La6Ti3S14 (space group P3) by r2SCAN shifted to the HSE06 gap → calculated blueshift of the absorption onset from the bandgap 0.00 eV, E$_{onset}$ (direct absorption, α = 10/μm) 1.16 eV, α at 589 nm (direct transitions only) 3.0 per μm, η$_{max}$ of an ideal 0.5 μm thick solar cell (direct transitions only) 30.2 %
trigonal Ca$_3$Au$_4$Zn$_2$Sn$_2$ (space group P$\bar{3}$m1) by DFT-r2SCAN → electric field gradient (EFG) V$_{zz}$ at zinc nuclei 7.86 ×10²¹ V/m², η$_Q$(Zn) 0.00, magnitude of e²qQ/h at the Zn site 23.2 MHz, Zn NQR frequency ν$_{NQR}$ (highest line) 6.96 MHz, electric field gradient (EFG) V$_{zz}$ at tin nuclei 13.8 ×10²¹ V/m², η$_Q$(Sn) 0.00
monoclinic PdNb$_2$S$_6$ (space group C2/m), pressurized to 1.5 GPa by r2SCAN+D3(BJ) → volume per atom 18.6 Å3/atom
trigonal Lu$_8$Y$_7$CrO$_{24}$(11$\bar{2}$0) slab (space group P$\bar{3}$m1) by DFT-r2SCAN → E$_{surf}$ 1.28 J m-2
hexagonal Ba$_2$RhNbO$_6$ (space group P6$_3$/mmc) by DFT-r2SCAN → effective mass of electrons 3.10 mₑ
monoclinic BaSbBr (space group P2$_1$/m) by r2SCAN+rVV10 → R at λ = 450 nm 32 %, R at λ = 550 nm 43 %, R at λ = 633 nm 47 %, R at λ = 650 nm 46 %
Zr3TiCo3 (space group C2/m) by DFT-r2SCAN → Zr 4d projected DOS at the Fermi level (states/eV per Zr atom) 0.66, Ti 3d projected DOS at the Fermi level (states/eV per Ti atom) 0.47, Co 3d projected DOS at the Fermi level (states/eV per Co atom) 0.58
Ba2Tb2Cu2Ti2O11 (space group P4/mmm) by DFT-r2SCAN → volume per atom 12.4 Å3/atom
monoclinic ordered MoS$_{1.2}$Se$_{0.8}$ (space group Cm) by r2SCAN+D3(BJ) → volume per atom 19.0 Å3/atom
orthorhombic Mg$_2$CdSe$_2$Te(100) slab (space group Cmc2$_1$), d$_{slab}$ = 6.5 Å by PBEsol+D3 → conduction band minimum below the vacuum level 3.16 eV
LuBi3O6 (space group R-3), F on O's site, site 18f at 0.02 0.17 0.87 by r2SCAN with HSE06 band edges → number of unpaired electrons (q = +1) 0.00, number of unpaired electrons (q = 0) 1, number of unpaired electrons (q = -1) 0.00
tetragonal Ba$_3$HgN$_2$O (space group P4/mmm) by OFR2 → calculated VBM–CBM gap 0.28 eV
orthorhombic Cs$_2$Pd$_3$S$_4$ (space group Fmmm), CB electrons by HSE06 + SOC → Seebeck coefficient (1e+18 cm⁻³ doping, 300 K) -654 μV K⁻¹, Seebeck coefficient (1e+19 cm⁻³ doping, 300 K) -457 μV K⁻¹, Seebeck coefficient (1e+20 cm⁻³ doping, 300 K) -267 μV K⁻¹, Seebeck coefficient (1e+21 cm⁻³ doping, 300 K) -97 μV K⁻¹
monoclinic C$_{12}$H$_{11}$Br$_2$CuN$_3$ (space group P2$_1$) by r2SCAN+rVV10 shifted to the HSE06 gap → calculated blueshift of the absorption onset from the bandgap 0.32 eV, E$_{onset}$ (direct absorption, α = 10/μm) 4.03 eV, α at 589 nm (direct transitions only) 0.00 per μm, η$_{max}$ of an ideal 0.5 μm thick solar cell (direct transitions only) 2.6 %
trigonal Ta$_2$Nb$_2$S$_7$Se (space group P3m1) by rVV10 → lowest zone-center optical phonon frequency (negative if imaginary) 19.14 cm-1
tetragonal Cu$_2$BeGeS$_4$ (space group I$\bar{4}$2m) by r2SCAN shifted to the HSE06 gap → calculated blueshift of the absorption onset from the bandgap 0.12 eV, E$_{onset}$ (direct absorption, α = 10/μm) 2.75 eV, α at 589 nm (direct transitions only) 3.6 per μm, η$_{max}$ of an ideal 0.5 μm thick solar cell (direct transitions only) 25.9 %
orthorhombic Ca$_2$Al$_2$O$_5$ (space group Fmmm), Mg substitutional on Al, 8g (0.32, 0, 0), in the defect's most favourable growth limit by r2SCAN with HSE06 band edges (remark: further charges may be stable) → charge-state 0 formation energy (E$_F$ at the VB maximum) 1.41 eV, charge-state -1 formation energy (E$_F$ at the VB maximum) 2.21 eV
trigonal Eu$_2$LuS$_3$ (space group P$\bar{3}$m1) by DFT-r2SCAN → Eu 5d projected DOS at the Fermi level (states/eV per Eu atom) 0.29, Eu 4f projected DOS at the Fermi level (states/eV per Eu atom) 0.21, Lu 5d projected DOS at the Fermi level (states/eV per Lu atom) 0.56, Lu 4f projected DOS at the Fermi level (states/eV per Lu atom) 0.001, S 3p projected DOS at the Fermi level (states/eV per S atom) 0.048
monoclinic Zn$_7$Al$_5$ (space group C2/m) by DFT-r2SCAN → minimum Zn–Al interatomic distance 2.58 Å, shortest Zn–Zn bond length 2.69 Å
Ni2CrO2(BO3) (space group Pbam) by r2SCAN+U → energy above hull (E$_{hull}$) 0.0 meV/atom, calculated density 5.17 g/cm^3
rhombohedral MnFe$_2$Pt (space group R$\bar{3}$m) by HISS (remark: not the ground state) → calculated VBM–CBM gap 0.00 eV
tetragonal ordered CoGa$_{0.8}$Al$_{0.2}$ (space group P4/mmm) by DFT-r2SCAN → per-atom electron population of the occupied Co(3d) states 8.0, centroid of the occupied Co 3d PDOS (E$_F$ = 0) -1.81 eV, per-atom electron population of the occupied Ga(4s) states 1.0, centroid of the occupied Ga 4s PDOS (E$_F$ = 0) -7.80 eV, per-atom electron population of the occupied Ga(4p) states 2.4, centroid of the occupied Ga 4p PDOS (E$_F$ = 0) -4.62 eV
orthorhombic Sr$_2$IrRhN$_2$ (space group Pmmm) by vdW-DF → N(E) within ~0.2 eV of E$_F$ 0.374 states/eV per atom
orthorhombic CsCuO (space group Cmcm), temp. 300 K by r2SCAN+rVV10 → a-axis κ$_{ph}$ within one 100 nm crystallite 1.0 W m⁻¹ K⁻¹, intragrain lattice thermal conductivity along b for a grain size of 100 nm 0.59 W m⁻¹ K⁻¹, lattice thermal conductivity κ$_L$ of an individual 100 nm crystallite along the c axis 2.4 W m⁻¹ K⁻¹
tetragonal Sc$_5$RuAl$_4$ (space group P4/mmm) by DFT-r2SCAN → (ρλ)_max (worst transport axis) 25.8 ×10⁻¹⁶ Ω m²
monoclinic ordered SnTe$_{0.2}$S$_{0.8}$ (space group Cc), temperature: 600, bands: hse06, carriers: holes, doping: 19 by phonons at Γ and the response to a field (r2SCAN) → relative permittivity ε$_r$ (static, AMSET input) 23.5, effective polar optical phonon energy 26 meV
rhombohedral ordered SrTe$_{0.5}$S$_{0.5}$ (space group R$\bar{3}$m) by r2SCAN+rVV10 → energy above hull (E$_{hull}$) 42 meV/atom, cohesive energy (E$_{coh}$) 4.59 eV per atom, calculated density 4.37 g/cm^3, ΔE$_f$ with SOC -2.218 eV per atom
Ni(111)/SnO(001) (litharge type) by r2SCAN+rVV10 (remark: this method failed its lab check) → work of separation 1.81 J m-2, interfacial work of adhesion (bounded above by 2γ of the metal) 1.81 J m-2, θ$_c$ 106 deg
monoclinic Cd$_3$Mg$_2$STe$_4$ (space group Cm) by DFT-HSE06 → volume per atom 32.4 Å3/atom
hexagonal Zr$_2$Co$_3$Ga (space group P6$_3$/mmc) by r2SCAN + SOC → magneto-crystalline anisotropy energy density K$_{MCA}$ -1.81 MJ/m³, magnetic anisotropy energy (MAE) -0.33 meV per magnetic atom
trigonal La$_3$RhAu$_5$In$_3$ (space group P3m1) by r2SCAN, for the best-conducting or the mean polarisation (remark: above a zero of ε1 at 2.74 eV that is too damped to count) → energy of the first plasmon for the polarisation of highest conductivity or averaged over polarisations 11.39 eV
AlGeSe3 (space group P-31m) by DD-RSH-CAM with spin-orbit coupling → calculated VBM–CBM gap 2.30 eV